Simulation summary

compound	space group	theory	remark	result
K₂PdI₂Br₄	Imm2	r2SCAN+rVV10	-	unit-cell volume (Z = 2) 579.4 Å³; volume per atom 32.19 Å³
Sn₃Ta₃C₄Ge₂	P3m1	LDA	-	unit-cell volume 210.5 Å³; number of atoms in the cell 12
Co	Fm-3m	LDA	doubtful	unit-cell volume (4 atoms) 38.34 Å³
Na2ZnF4	Pbam	HSE	-	unit-cell volume (Z = 2) 171.9 Å³
As₂SeS₂	R3̄m	r2SCAN+rVV10	-	unit-cell volume (hexagonal axes) 319.5 Å³; number of atoms in the cell 15; volume per atom 21.30 Å³
Pb₂Si₂CGe₃	Cmm2	r²SCAN	-	unit-cell volume (16 atoms) 366.0 Å³
Ni2Cu7	P-31m	GGA-PBEsol	-	unit-cell volume 99.40 Å³; number of formula units Z 1; volume per atom 11.04 Å³
gold(I) chloride	I4₁/amd	r²SCAN	-	unit-cell volume (16 atoms) 411.7 Å³
SrLa2Ir6Si6	Fmmm	GGA-PBEsol	doubtful: it relaxed to a cell whose proportions differ from the given one's by over 8%	unit-cell volume (Z = 4) 1037 Å³
YNb₂Rh₂	I4/mmm	GGA-PBEsol	-	unit-cell volume 178.1 Å³; number of formula units Z 2
SiGe₁₅	P3m1	GGA-PBEsol	-	unit-cell volume 361.6 Å³; number of formula units Z 1
KBi2	Fd-3m	r²SCAN	-	unit-cell volume 868.9 Å³; number of formula units Z 8; volume per atom 36.20 Å³
L12-ordered CuPt₃	-	GGA-PBEsol	-	unit-cell volume (Z = 1) 56.91 Å³; volume per atom 14.23 Å³
Sc₆FeAl₂	P6̄2m	r²SCAN	-	unit-cell volume 191.2 Å³; number of atoms in the cell 9; volume per atom 21.24 Å³
SrCaAg	Pnma	r²SCAN	-	unit-cell volume (Z = 4) 407.4 Å³
phosphorus trioxide	P2₁/c	r2SCAN+rVV10	-	unit-cell volume (20 atoms) 285.2 Å³
W₂RuCo₂Si₄	P3m1	HSE	-	unit-cell volume (9 atoms) 128.1 Å³
Hf₂Ta₂O₉	P1̄	r²SCAN	-	unit-cell volume (26 atoms) 266.0 Å³
Bi₃GaP₄	Pm	r²SCAN	-	unit-cell volume (Z = 1) 233.6 Å³
GeSi₂O₆	C2	rigid-ion Morse (force field)	-	unit-cell volume 247.3 Å³; number of formula units Z 2; volume per atom 13.74 Å³
LaFe₂Co₁₁	P4/mbm	r²SCAN	-	unit-cell volume 718.5 Å³; number of atoms in the cell 56
ThMgSb	I4/mmm	GGA-PBE	-	unit-cell volume 324.2 Å³; number of atoms in the cell 12; volume per atom 27.02 Å³
Hf2Ta3Ga4	P21/c	r²SCAN	-	unit-cell volume (Z = 2) 312.8 Å³
Ba₂SrIn₂As₂P₂	Cm	HSE	-	unit-cell volume (Z = 2) 527.1 Å³; volume per atom 29.29 Å³